Computed values

[r2SCAN+rVV10] BiSe6Y3 (Pm, monoclinic): ρ = 6.28 g/cm³, energy above the lowest-energy combination of other phases = 30 meV/atom, cohesive energy (E_coh) = 4.90 eV per atom
[PET-MAD-S 1.6 (machine-learned potential)] GaAlN2 (P3m1), -2% biaxial strain in the (0001) plane: strain energy per atom = 12.48 meV/atom, ⟨σ∥⟩ (tension positive) = -9.491 GPa
[HSE] GeO6PbTe (P312, trigonal): calculated minimum direct energy gap = 4.02 eV, bandgap calculated with spin–orbit coupling (SOC) = 3.52 eV, ρ = 6.76 g/cm³, energy above the lowest-energy combination of other phases = -61 meV/atom
[GGA-PBE] Nb2PdS5 (C2/m, monoclinic): enthalpy of formation = -0.9 eV per atom
[GGA-PBEsol] InN2Sc (P4/mmm, tetragonal), (110) face, 6.8 Å film: calculated electronic band gap = 0.0 eV
[r²SCAN] PtS4Tl6Zn4 (P3m1, trigonal): volume per atom = 24 Å³/atom
[GGA-PBEsol] ScAlN2 (R3m), +1.6% uniaxial strain along [1-100]: hole effective mass (harmonic mean over directions) = 2.076 m_0, VRH shear modulus G = 57.23 GPa, VRH-averaged elastic modulus E = 153.6 GPa, strain energy per atom = 1.895 meV/atom, uniaxial stress (tension positive) = 3.197 GPa
[rev-vdW-DF2] beta-GaS, 2D sheet, 1 layer: cleavage energy = 0.3 J/m²
[GGA-PBE] Ta (Im-3m, cubic), -1.5% biaxial strain in the (001) plane: in-plane ρ0 × λ (⊥ c) = 4.172 10⁻¹⁶ Ω m², bulk resistivity × MFP, c direction = 4.440 10⁻¹⁶ Ω m², strain energy per atom = 5.753 meV/atom, ⟨σ∥⟩ (tension positive) = -3.601 GPa
[r2SCAN+rVV10] O4TcTl (I4_1/a, tetragonal): net magnetic moment μ = 0.0 μB/atom
[HSE (33% exact exchange) defect energies with mass action] zinc-doped CuGaSe2 containing 10 mol% CuInSe2, with a dopant concentration of 10^15 cm⁻³, after growth in 10^0 bar of hydrogen at 580 °C, copper share 0.8 and anion share 1 followed by annealing at 350 °C: log₁₀ of the hole density in cm⁻³ = 18.64, log₁₀(compensating charge density/cm⁻³) = 15.35, supersaturation of the dopant = -0.920 eV
[r²SCAN] InRh2Sn3 (Cmmm, orthorhombic): net magnetic moment μ = 0.0 μB/atom
[GGA-PBE] melonite (NiTe2): ρ = 7.45 g/cm³, cohesive energy (E_coh) = 3.41 eV per atom, DOS(EF) = 0.56 per eV per atom [measured: density 7.58 g/cm³ (melonite, 298 K, X-ray cell volume)]
[HSE] I2LaO2Sb (Cm, monoclinic): calculated minimum direct energy gap = 3.63 eV
[r2SCAN+rVV10] O3PbTi (R-3, rhombohedral): ρ = 6.62 g/cm³, energy above the lowest-energy combination of other phases = 47 meV/atom, cohesive energy (E_coh) = 5.87 eV per atom [measured: O3PbTi (P4mm): density 7.9 g/cm³ (single crystal)]
[r²SCAN] F6Pb2Sn (Cm, monoclinic): ρ = 6.82 g/cm³, cohesive energy (E_coh) = 4.04 eV per atom
[RPBE] Ag2LiPd2 (R-3m, rhombohedral), compare: mixture: RPBE equilibrium volume = 16.44 Å³/atom, formation energy computed using the RPBE functional = -0.186 eV per atom
[DFT-LDA] AgLaPb2 (P4/nmm, tetragonal), on the lattice of LaAgSb2: electronic DOS in a window of about ±0.2 eV centered on the Fermi energy = 0.553 states/eV per atom
[GGA-PBEsol] GeIrPtSi (Pmc2_1, orthorhombic): a-axis length = 3.617 angstrom, b = 6.083 angstrom, c-axis lattice parameter = 5.493 angstrom, ρ = 13.41 g/cm³, ⟨dNN⟩ = 2.424 angstrom, separation of the closest pair of atoms = 2.392 angstrom
[HSE06 with spin-orbit coupling] InSeCl (Cm): fraction of the CBM spin texture along a single axis (HSE06) = 56 %, CB-edge spin splitting Δc from HSE06 = 0.000 meV, Eg (HSE06+SOC) = 2.68 eV, uniaxial share of the spin texture around the valence band maximum, calculated with HSE06 = 100 %, HSE06 spin splitting at the valence band maximum = 84 meV, HSE06 conduction-band-edge Rashba constant = 0.13 eV Å
[r2SCAN+rVV10] Hg2S (Cmcm, orthorhombic): net magnetic moment μ = 0.0 μB/atom
[GGA-PBEsol] FeNi6Pt (P4/mmm, tetragonal), -1.5% biaxial strain in the (001) plane: electronic DOS in a window of about ±0.2 eV centered on the Fermi energy = 1.247 states/eV per atom, spin polarization near the Fermi level = -62.17 %, max. atomic spin moment ms = 2.782 μB, strain energy per atom = 4.963 meV/atom, ⟨σ∥⟩ (tension positive) = -4.773 GPa
[HSEsol] Br6Cs2CuSb (R3m, rhombohedral): net magnetic moment μ = 0.0 μB/atom
[r²SCAN] AlSc2Tc (Fm-3m, cubic): volume per atom = 18 Å³/atom